Simulation summary

compound, space group, case, functional, remark, result
hexagonal NaNd3GeS7, "P63, hexagonal", "(10-10) surface, S-terminated, with S and Nd beneath, from the bulk band edges", DFT-r2SCAN, 4f levels left out, surface electron affinity 3.7 eV
orthorhombic Ca2ZnSb2 (calcium zinc antimonide), "Ibam, orthorhombic", -, r2SCAN+rVV10, -, average phonon frequency of the Ca atoms 150 1/cm; average phonon frequency of the Zn atoms 138 1/cm; average phonon frequency of the Sb atoms 103 1/cm
beta-Si3N4, P63/m, B on Si's site next to Ge on Si's site, DFT-HSE06, some electrons of B_Si–Ge_Si(-3) may be the host's own, metastable (2-/3-) defect level above the top of the valence band 4.40 eV; metastable (2-/3-) defect level below the bottom of the conduction band 1.38 eV
orthorhombic Rb2AuF (rubidium gold fluoride), "Pnma, orthorhombic", -, r2SCAN+rVV10, -, avg. Bader vol. (Rb) 27.3 Å^3; avg. Bader vol. (Au) 49.2 Å^3; avg. Bader vol. (F) 18.3 Å^3